DFT results

rMS-RPBEl predicts that MnCrAl (space group P4/nmm) has a cell volume of 71.60 Å³, a number of formula units Z of 2 and a volume per atom of 11.93 Å³. r2SCAN predicts that LiSn₂P₂ (space group R-3m) has a unit cell volume (hexagonal axes) of 331.8 Å³ and a number of formula units Z of 3. r2SCAN gives Co₂Sn₅ (space group C2/c) a conventional cell volume (28 atoms) of 558.6 Å³. PET-OMAD-S (machine-learned potential) gives Mg₃CdSe₄ (space group Cm) a unit cell volume of 426.5 Å³ and a number of formula units Z of 2. LDA gives GeSi (space group I4/mmm) a unit cell volume of 68.38 Å³ and a number of formula units Z of 2. rVV10 predicts that germanium tetrafluoride (GeF₄) (space group I-43m) has a unit cell volume of 154.6 Å³ and a number of formula units Z of 2. r2SCAN+U gives Cs₂₃Ba₃GdNi₄F₄₈ (space group P1) a conventional cell volume (Z = 1) of 1801 Å³. r2SCAN+D4 predicts that Ta₇Nb₆Te₂₆ (space group R-3c) has a cell volume (hexagonal axes) of 6756 Å³, a number of formula units Z of 6 and a volume per atom of 28.87 Å³. r2SCAN predicts that Sr₄In₅Ge₂ (space group P2/m) has a unit cell volume (Z = 1) of 337.9 Å³. r2SCAN predicts that LaRh₄B₄ (space group P4₂/n) has a unit cell volume (Z = 2) of 230.4 Å³. r2SCAN+rVV10 predicts that In₇Bi₅ (space group Cm) has a cell volume V of 713.8 Å³ and a number of formula units Z of 2. r2SCAN gives Pd₃GeSe₅ (space group R3) a unit cell volume (hexagonal axes) of 544.2 Å³ and a number of atoms in the cell of 27. PBE predicts that hexagonal tungsten trioxide (space group P6/mmm) has a volume of the conventional unit cell (Z = 3) of 183.5 Å³. r2SCAN+rVV10 predicts that In₃GaN₄ (space group Pmn2₁) has a volume of the conventional unit cell (16 atoms) of 229.3 Å³ and a volume per atom of 14.33 Å³. r2SCAN gives Pd2TiO6 (space group P42/mnm) a volume of the unit cell of 190.1 Å³ and a number of formula units Z of 2. r2SCAN+rVV10 gives cesium hexachloroselenate (Cs₂SeCl₆) (space group Fm-3m) a unit cell volume (Z = 4) of 1061 Å³.